antiperovskite Fe3RhN (Pm-3m)
functional: r²SCAN
normalized volume derivative of the magnetic moment, (V/M)(dM/dV): 0.42
bulk modulus under hydrostatic loading: 218 GPa

nickel gold fluoride NiAuF (Cmc2_1)
functional: r²SCAN
normalized volume derivative of the magnetic moment, (V/M)(dM/dV): 0.17
bulk modulus under hydrostatic loading: 80.2 GPa

zirconium manganese arsenide Zr6MnAs2 (P-62m)
functional: r²SCAN
normalized volume derivative of the magnetic moment, (V/M)(dM/dV): 1.81
bulk modulus under hydrostatic loading: 113 GPa

intermetallic Fe2CoAl4 (I4/mmm)
functional: r²SCAN
normalized volume derivative of the magnetic moment, (V/M)(dM/dV): 2.21
bulk modulus under hydrostatic loading: 112 GPa

manganese chromium sulfide Mn3Cr9S16 (R3m)
functional: r²SCAN
normalized volume derivative of the magnetic moment, (V/M)(dM/dV): 0.30
bulk modulus under hydrostatic loading: 89.4 GPa

cobalt nickel arsenide Co3NiAs12 (R-3)
functional: r²SCAN
normalized volume derivative of the magnetic moment, (V/M)(dM/dV): 9.01
bulk modulus under hydrostatic loading: 117 GPa

CrRhO4 (Cmmm)
functional: r2SCAN+U
normalized volume derivative of the magnetic moment, (V/M)(dM/dV): 1.38
bulk modulus under hydrostatic loading: 243 GPa

intermetallic HfFePd6 (P4/mmm)
functional: r²SCAN
normalized volume derivative of the magnetic moment, (V/M)(dM/dV): -0.01
bulk modulus under hydrostatic loading: 189 GPa

silver bismuth manganese sulfide Ag2BiMnS4 (Pmn2_1)
functional: r²SCAN
normalized volume derivative of the magnetic moment, (V/M)(dM/dV): 0.78
bulk modulus under hydrostatic loading: 42.3 GPa

intermetallic TiNbZn (C2/m)
functional: r²SCAN
normalized volume derivative of the magnetic moment, (V/M)(dM/dV): 1.97
bulk modulus under hydrostatic loading: 130 GPa

cobalt palladium antimonide CoPdSb2 (P-3m1)
functional: r²SCAN
normalized volume derivative of the magnetic moment, (V/M)(dM/dV): 8.75
bulk modulus under hydrostatic loading: 117 GPa

intermetallic Gd3Au7Sn3 (P6_3/m)
functional: r²SCAN
normalized volume derivative of the magnetic moment, (V/M)(dM/dV): 0.01
bulk modulus under hydrostatic loading: 92.0 GPa